* stibnite (Sb2S3): vdW-DF3-opt2 cell volume V 484.2 Å³, number of atoms in the cell 20, volume per atom 24.21 Å³
* CsSO3F (space group R3m): HSE06 cell volume (hexagonal axes, Z = 3) 392.6 Å³, volume per atom 21.81 Å³
* In3GaP4 (space group R-3m): r²SCAN cell volume V (hexagonal axes) 473.7 Å³, number of atoms in the cell 24
* SrCuIn2Ge (space group I4mm): rev-vdW-DF2 unit cell volume 232.0 Å³, number of formula units Z 2
* Al2BP3 (space group I-4m2): r²SCAN unit cell volume 208.5 Å³, number of atoms in the cell 12, volume per atom 17.37 Å³
* La2YSn (space group P4/mmm): r2SCAN+SOC conventional cell volume 122.8 Å³, number of formula units Z 1
* CdSi (space group Cmcm): r²SCAN unit cell volume (8 atoms) 179.2 Å³
* InGa5N6 (space group Cm): PBEsol volume of the conventional unit cell 287.9 Å³, number of atoms in the cell 24
* RbKTe (space group F-43m): PBE volume of the conventional unit cell 598.1 Å³, number of atoms in the cell 12
* La2Ni4ZnGe3 (space group P-4m2): HSE06 cell volume (10 atoms) 170.3 Å³, volume per atom 17.03 Å³
* TiSn2O6 (space group P-31m): r²SCAN volume of the unit cell 101.4 Å³, number of atoms in the cell 9
* Ni2CuGa (space group P4/mmm): r²SCAN unit-cell volume 45.24 Å³, number of formula units Z 1, volume per atom 11.31 Å³
* Mg3Y (space group I4/mmm): HSE06 unit-cell volume (Z = 4) 400.0 Å³
* SrZn2F6 (space group C2/m): r²SCAN conventional cell volume (Z = 2) 264.5 Å³, volume per atom 14.69 Å³
* Zr4Mo2BN (space group P-3m1): PET-MAD-S 1.6 (machine-learned potential) volume of the unit cell 132.3 Å³, number of atoms in the cell 8
* ZrS2I2 (space group C2/m): rev-vdW-DF2 unit cell volume (Z = 4) 621.6 Å³, volume per atom 31.08 Å³
* AuGa2 (space group P-3m1): PET-OMat-S (machine-learned potential) unit cell volume (Z = 1) 55.70 Å³
* Cs2Mg2PBi (space group P4mm): r2SCAN+D4 conventional cell volume (Z = 1) 199.5 Å³
* LaAlP2 (space group P3m1): PBEsol volume of the unit cell (Z = 1) 108.0 Å³
* CdSb2 (space group I4122): r2SCAN+rVV10 unit cell volume (12 atoms) 377.8 Å³
* Ta2GeC (space group P63/mmc): r²SCAN conventional cell volume (8 atoms) 113.1 Å³
* Ni2Ga (space group P63/mmc): PBE unit cell volume 71.64 Å³, number of formula units Z 2
* RhF3 (space group R-3c): AM05 conventional cell volume (hexagonal axes) 278.8 Å³, number of atoms in the cell 24
* K2Cd2OSe2 (space group C2/m): sX-LDA volume of the unit cell (14 atoms) 335.8 Å³, volume per atom 23.98 Å³